{"formula": "Sn4S7O", "sg": "R3m", "xc": "GGA-PBEsol", "cell volume (hexagonal axes) [Å³]": 791.6, "number of atoms in the cell": 36}
{"formula": "rutile HfO2", "sg": "P42/mnm", "xc": "GGA-PBEsol", "cell volume [Å³]": 74.88, "number of atoms in the cell": 6}
{"formula": "K3OI", "sg": "P4/mmm", "xc": "r²SCAN", "cell volume [Å³]": 148.9, "number of formula units Z": 1}
{"formula": "NiFe2Se4", "sg": "C2/m", "xc": "PET-OMat-S (machine-learned potential)", "cell volume (14 atoms) [Å³]": 232.3}
{"formula": "Ti3W2Rh", "sg": "P4/mmm", "xc": "GGA-PBEsol", "cell volume [Å³]": 90.63, "number of formula units Z": 1, "volume per atom [Å³]": 15.10}
{"formula": "CsAgCdS2", "sg": "P2/c", "xc": "GGA-PBEsol", "remark": "doubtful: it relaxed to a cell whose proportions differ from the given one's by over 8%", "cell volume (10 atoms) [Å³]": 273.4}
{"formula": "fcc Au", "xc": "r2SCAN+D3(BJ)", "cell volume (4 atoms) [Å³]": 68.87}
{"formula": "WRuAg2", "sg": "I-4m2", "xc": "r²SCAN", "cell volume (8 atoms) [Å³]": 123.8}
{"formula": "HfZrTiTeS5", "sg": "P1", "xc": "LDA", "cell volume (9 atoms) [Å³]": 192.7}
{"formula": "Pd2Cu5Si", "sg": "Pbam", "xc": "r²SCAN", "cell volume (16 atoms) [Å³]": 199.4}
{"formula": "CoFePtNi", "sg": "P4mm", "xc": "r²SCAN", "cell volume (Z = 1) [Å³]": 50.17}
{"formula": "LiClO4", "sg": "Pnma", "xc": "PBE+D3", "cell volume [Å³]": 288.0, "number of atoms in the cell": 24}
{"formula": "FrYS2", "sg": "P63/mmc", "xc": "SCAN+rVV10", "cell volume [Å³]": 234.6, "number of formula units Z": 2}
{"formula": "Zr3As2", "sg": "Pnma", "xc": "GGA-PBEsol", "cell volume (20 atoms) [Å³]": 392.1}
{"formula": "NbPt", "sg": "P4/mmm", "xc": "r²SCAN", "cell volume (Z = 1) [Å³]": 32.38}
{"formula": "Fe3Pd4Al8", "sg": "I4/mmm", "xc": "r²SCAN", "cell volume [Å³]": 421.5, "number of formula units Z": 2, "volume per atom [Å³]": 14.05}